DFT results

Crystal, Space group, Theory, Result
BaAg2SnTe4, "I222, No. 23", r2SCAN+rVV10, Vzz at the Sn nucleus 1.35 ×10²¹ V/m²; Vzz at the Te nucleus 42.7 ×10²¹ V/m²; asymmetry parameter η of the Te EFG tensor 0.70
BaIrP, "Cmce, No. 64", r²SCAN, Vzz at the Ba nucleus -3.30 ×10²¹ V/m²; asymmetry parameter η of the Ba EFG tensor 0.69; magnitude of the Ba quadrupole coupling constant 18.8 MHz; highest Ba NQR frequency 10.1 MHz; Vzz at the P nucleus 6.56 ×10²¹ V/m²; asymmetry parameter η of the P EFG tensor 0.79
C15H18Cl2O, "C2, No. 5", r2SCAN+rVV10, Vzz at the O nucleus 17.3 ×10²¹ V/m²; asymmetry parameter η of the O EFG tensor 0.94; magnitude of the O quadrupole coupling constant 10.7 MHz; highest O NQR frequency 2.87 MHz
Tl2AgLuCl6, "P-1, No. 2", r2SCAN+rVV10, Vzz at the Tl nucleus -5.60 ×10²¹ V/m²; asymmetry parameter η of the Tl EFG tensor 0.22; Vzz at the Ag nucleus 2.78 ×10²¹ V/m²; asymmetry parameter η of the Ag EFG tensor 0.34; Vzz at the Lu nucleus 2.22 ×10²¹ V/m²; asymmetry parameter η of the Lu EFG tensor 0.15
RbCoPu2S4, "Cmcm, No. 63", r²SCAN, Vzz at the Rb nucleus -1.88 ×10²¹ V/m²; asymmetry parameter η of the Rb EFG tensor 0.37; magnitude of the Rb quadrupole coupling constant 6.08 MHz; highest Rb NQR frequency 3.11 MHz; Vzz at the Co nucleus -1.35 ×10²¹ V/m²; asymmetry parameter η of the Co EFG tensor 0.58
BaCuF4, "I4/mcm, No. 140", r2SCAN+U, Vzz at the Ba nucleus 4.93 ×10²¹ V/m²; asymmetry parameter η of the Ba EFG tensor 0.00; magnitude of the Ba quadrupole coupling constant 28.1 MHz; highest Ba NQR frequency 14.1 MHz; Vzz at the Cu nucleus -13.8 ×10²¹ V/m²; asymmetry parameter η of the Cu EFG tensor 0.04
Nb4C2SbP, "P-6m2, No. 187", r²SCAN, Vzz at the P nucleus -1.38 ×10²¹ V/m²; asymmetry parameter η of the P EFG tensor 0.00
Zn6VO4(PO4)3, "P1, No. 1", r²SCAN, Vzz at the V nucleus 3.00 ×10²¹ V/m²; asymmetry parameter η of the V EFG tensor 0.80; magnitude of the V quadrupole coupling constant 3.77 MHz; highest V NQR frequency 0.753 MHz
LaRuPN, "P4/nmm, No. 129", r²SCAN, Vzz at the La nucleus -15.1 ×10²¹ V/m²; asymmetry parameter η of the La EFG tensor 0.00; magnitude of the La quadrupole coupling constant 75.4 MHz; highest La NQR frequency 16.2 MHz; Vzz at the Ru nucleus 3.53 ×10²¹ V/m²; asymmetry parameter η of the Ru EFG tensor 0.00